HSE06 predicts that A15 Mo3Ir (at 2.5 GPa) has a theoretical energy band gap of 0.0 eV. Experimentally, Mo3Ir (Pm-3n) at ambient pressure has a band gap of 0 eV (a metal, no gap).

r²SCAN predicts that Ba6NiAgAu2 (space group R3) has an Au 5d PDOS per atom integrated over occupied states of 9.9 and a centroid of the occupied Au 5d PDOS (EF = 0) of -4.77 eV.

r2SCAN with HSE06 band edges predicts that C on O's site in MgS2O7 (space group P-1) (site 2i at 0.22 0.52 0.86, in the growth that favours it most) has a defect formation energy with EF halfway between the VBM and CBM of 4.34 eV.

HSE06+SOC gives holes in monoclinic NaZn(CO3)(OH) (space group Pc) a thermopower S with 1e+18 carriers/cm³ at 900 K of 825 μV K⁻¹, a thermopower S with 1e+19 carriers/cm³ at 900 K of 627 μV K⁻¹, a thermopower S with 1e+20 carriers/cm³ at 900 K of 428 μV K⁻¹ and a thermopower S with 1e+21 carriers/cm³ at 900 K of 230 μV K⁻¹.

r²SCAN gives Na3PrTm2S6 (space group C2/m) an electron effective mass for density of states calculations of 1.4 mₑ, a NC (300 K) of 4.3e+19 per cm³, a CB1–CB2 separation of 0.37 eV, an effective mass of holes of 1.2 mₑ, a valence band DOS mass of 2.3 mₑ and an effective valence band density of states (300 K) of 8.6e+19 per cm³.

r²SCAN predicts that La2Rh3InAs4 (space group P-4m2) has an In quadrupolar coupling constant CQ (absolute value) of 62.5 MHz and a highest nuclear quadrupole resonance frequency of indium of 10.4 MHz.

GW (G0W0@r2SCAN) gives trigonal NiMn2O8 (space group P-3) a theoretical energy band gap of 2.3 eV.

r²SCAN predicts that tetragonal MgZnGeO4 (space group P4122) (at 600 K) has an upper cut-off frequency enclosing 50% of the integrated spectral thermal conductivity κ(ω) of 62 cm-1 and an upper cut-off frequency enclosing 90% of the integrated spectral thermal conductivity κ(ω) of 128 cm-1.

r²SCAN predicts that tetragonal NiPdCu4 (space group P4/mmm) has a shortest Ni–Cu bond length of 2.43 angstrom, a distance between nearest copper atoms of 2.45 angstrom and a shortest Pd–Cu bond length of 2.59 angstrom.

r2SCAN+rVV10 predicts that C15H13F2NO4 (space group P-1) has an energy above the convex hull of 268 meV/atom, an atomisation energy per atom of 5.05 eV per atom and a density ρ of 1.62 g/cm^3.

r2SCAN+rVV10 gives Cd4BeSe5 (space group I-4) (at 300 K) a wavenumber below which modes carry 50% of the heat in a polycrystal with 100 nm grains of 32 cm-1 and a wavenumber below which modes carry 90% of the heat in a polycrystal with 100 nm grains of 89 cm-1.

PBEsol gives HfZr3Ti3In (space group P-6m2) (1 + 1 superlattice) a DOS within ~0.4 eV of EF of 1.156 states/eV per atom.